## BiTaO4 in Cmmm, #65
DFT-PBE results
unit cell volume (12 atoms): 174.5 Å³
volume per atom: 14.54 Å³

## ScPd4In3 in Im-3m, #229
DFT-r2SCAN results
unit-cell volume: 280.3 Å³
number of formula units Z: 2
volume per atom: 17.52 Å³

## NaSbN2 in I-42d, #122
DFT-r2SCAN results
volume of the conventional unit cell (Z = 4): 246.6 Å³
volume per atom: 15.41 Å³

## Cs4BiBr3 in Imma
HSE06+D3 results
unit cell volume: 1269 Å³
number of formula units Z: 4
volume per atom: 39.66 Å³

## FeRh7 in P4332, #212
DFT-r2SCAN results
unit cell volume (32 atoms): 435.2 Å³
volume per atom: 13.60 Å³

## cinnabar-type CdTe
DFT-PBEsol results
cell volume V: 182.2 Å³
number of atoms in the cell: 6

## CuAu-ordered InGaSb2
DFT (LDA) results
unit-cell volume: 122.1 Å³
number of formula units Z: 1

## Nb3V2Ge3 in P63/mcm, #193
DFT-r2SCAN results
cell volume V: 246.9 Å³
number of formula units Z: 2